DFT results

MgThI6 in P-31m was studied in r²SCAN+D3(BJ), where its unit-cell volume equals 346.3 Å³ and its number of formula units Z equals 1.

MgMnSnO4 in Imma was studied in r²SCAN+U, where its unit-cell volume (28 atoms) equals 336.3 Å³.

Within r2SCAN meta-GGA, GdNiAl4 in Cmcm, no. 63 is found to have a unit-cell volume (24 atoms) of 412.3 Å³.

Within DFT (PBEsol), TaW2Ti in Imm2, no. 44 is found to have a unit-cell volume of 129.2 Å³ and a number of atoms in the cell of 8.